crystal; symmetry; functional; result
Zr₅Sn; P6̄2m, No. 189; r2SCAN; "energy above the convex hull 84 meV atom⁻¹; cohesive energy Ec 5.48 eV atom⁻¹; DOS at the Fermi level 1.10 per eV per atom; bare Sommerfeld coefficient 15.48 mJ/(mol K²); ρ_calc 6.94 g/cm3; ΔHf (incl. SOC) -0.197 eV atom⁻¹"
FeIrAl₂; I4/mmm, No. 139; r2SCAN; "energy above the convex hull 59 meV atom⁻¹; cohesive energy Ec 5.37 eV atom⁻¹; DOS at the Fermi level 0.25 per eV per atom; bare Sommerfeld coefficient 2.40 mJ/(mol K²); ρ_calc 9.80 g/cm3; ΔHf (incl. SOC) -0.610 eV atom⁻¹"
Sr₂LaRh₉; R3̄m, No. 166; r2SCAN; "energy above the convex hull 18 meV atom⁻¹; cohesive energy Ec 5.01 eV atom⁻¹; DOS at the Fermi level 0.86 per eV per atom; bare Sommerfeld coefficient 24.4 mJ/(mol K²); ρ_calc 9.43 g/cm3"
HfPd₁₂Cu₆; R3̄, No. 148; r2SCAN; "energy above the convex hull 40 meV atom⁻¹; cohesive energy Ec 4.40 eV atom⁻¹; DOS at the Fermi level 0.41 per eV per atom; bare Sommerfeld coefficient 18.6 mJ/(mol K²); ρ_calc 11.31 g/cm3; ΔHf (incl. SOC) -0.243 eV atom⁻¹"
Ca₃EuSb₂O; I4mm, No. 107; r2SCAN+rVV10; "energy above the convex hull 2 meV atom⁻¹; cohesive energy Ec 4.38 eV atom⁻¹; DOS at the Fermi level 0.04 per eV per atom; bare Sommerfeld coefficient 0.63 mJ/(mol K²); ρ_calc 4.88 g/cm3; ΔHf (incl. SOC) -1.886 eV atom⁻¹"
SrPd₁₂Si₆; R3̄m, No. 166; r2SCAN; "energy above the convex hull 31 meV atom⁻¹; cohesive energy Ec 4.84 eV atom⁻¹; DOS at the Fermi level 0.42 per eV per atom; bare Sommerfeld coefficient 18.6 mJ/(mol K²); ρ_calc 8.31 g/cm3"
HfTaNb₄; C2/m, No. 12; r2SCAN; "energy above the convex hull 42 meV atom⁻¹; cohesive energy Ec 6.64 eV atom⁻¹; DOS at the Fermi level 1.58 per eV per atom; bare Sommerfeld coefficient 22.38 mJ/(mol K²); ρ_calc 10.86 g/cm3; ΔHf (incl. SOC) 0.035 eV atom⁻¹"
Sc8C3O4N; R-3m; r2SCAN; "energy above the convex hull 2 meV atom⁻¹; cohesive energy Ec 6.77 eV atom⁻¹; DOS at the Fermi level 0.13 per eV per atom; bare Sommerfeld coefficient 4.8 mJ/(mol K²); ρ_calc 4.19 g/cm3"
Hf₄ZrCu; P4/mmm, No. 123; r2SCAN; "energy above the convex hull 51 meV atom⁻¹; cohesive energy Ec 5.87 eV atom⁻¹; DOS at the Fermi level 0.95 per eV per atom; bare Sommerfeld coefficient 13.38 mJ/(mol K²); ρ_calc 11.65 g/cm3; ΔHf (incl. SOC) -0.037 eV atom⁻¹"
Y₆As₂TeS₃; C2/m, No. 12; r2SCAN; "energy above the convex hull 40 meV atom⁻¹; cohesive energy Ec 5.46 eV atom⁻¹; DOS at the Fermi level 0.32 per eV per atom; bare Sommerfeld coefficient 9.0 mJ/(mol K²); ρ_calc 5.31 g/cm3; ΔHf (incl. SOC) -1.996 eV atom⁻¹"
ordered Ta₀.₆₂₅Nb₀.₃₇₅; P4/mmm, No. 123; r2SCAN; "energy above the convex hull 9 meV atom⁻¹; cohesive energy Ec 7.38 eV atom⁻¹; DOS at the Fermi level 1.31 per eV per atom; bare Sommerfeld coefficient 3.09 mJ/(mol K²); ρ_calc 13.61 g/cm3; ΔHf (incl. SOC) 0.000 eV atom⁻¹"
Cs₂Rb₃F₆; C2/m, No. 12; r2SCAN; "energy above the convex hull 79 meV atom⁻¹; cohesive energy Ec 3.37 eV atom⁻¹; DOS at the Fermi level 1.00 per eV per atom; bare Sommerfeld coefficient 26.0 mJ/(mol K²); ρ_calc 3.63 g/cm3"
Fe₅Al₃B₂; P4/mbm, No. 127; r2SCAN; "energy above the convex hull 114 meV atom⁻¹; cohesive energy Ec 4.81 eV atom⁻¹; DOS at the Fermi level 0.43 per eV per atom; bare Sommerfeld coefficient 10.2 mJ/(mol K²); ρ_calc 5.90 g/cm3"
Ba₂MgAg₂; C2/m, No. 12; r2SCAN; "energy above the convex hull 18 meV atom⁻¹; cohesive energy Ec 2.52 eV atom⁻¹; DOS at the Fermi level 0.65 per eV per atom; bare Sommerfeld coefficient 7.65 mJ/(mol K²); ρ_calc 5.10 g/cm3"
NbNi₄P₂; P4₂/mnm, No. 136; r2SCAN; "energy above the convex hull 0.0 meV atom⁻¹; cohesive energy Ec 5.21 eV atom⁻¹; DOS at the Fermi level 0.64 per eV per atom; bare Sommerfeld coefficient 10.50 mJ/(mol K²); ρ_calc 7.99 g/cm3"
AgRu(PO₄)₂; C2/m, No. 12; r2SCAN; "energy above the convex hull 11 meV atom⁻¹; cohesive energy Ec 4.90 eV atom⁻¹; DOS at the Fermi level 0.10 per eV per atom; bare Sommerfeld coefficient 2.9 mJ/(mol K²); ρ_calc 4.40 g/cm3"